DFT results

When MgMnGe in P4/nmm is calculated with r2SCAN, the net magnetic moment is 0.00 μB/formula unit.
When KAg3Te2 in P-3m1 is calculated with HSEsol, the magnetic moment is 0.00 μB per formula unit.
We ran r2SCAN on FeV4S8 in F-43m and found that its magnetic moment per formula unit is 1.99 μB.
We ran r2SCAN on Na3VO3Se in R3c and found that its total spin moment per formula unit is 0.00 μB.
When GeNCl in Pca21 is calculated with rev-vdW-DF2, the net magnetisation per formula unit is 0.00 μB.
When TiV9O25 in P-1 is calculated with r2SCAN+U (remark: the magnetic order is undecided), the magnetic moment is 1.00 μB/formula unit.
When InVO4 in Cmcm is calculated with r2SCANh, the net magnetisation per formula unit is 0.00 μB.
When Ni2MnRe2TeO14 in P-31c is calculated with r2SCAN+U+rVV10 (remark: the magnetic order is undecided), the total magnetic moment per formula unit is 1.0 μB.
When GaNb4S8 in F-43m is calculated with HSE06, the net magnetic moment is 0.00 μB per formula unit.
When VSnS4 in P-3m1 is calculated with PBE+D3(BJ) (remark: another spin order may be lower), the magnetic moment is 1.03 μB/formula unit.
When Pt2Ni in I4/mmm is calculated with PBEsol, the magnetic moment is 1.35 μB per formula unit.
We ran PBE on MnMoP2 in P-3m1 (remark: another spin order may be lower) and found that its magnetic moment is 1.44 μB/formula unit.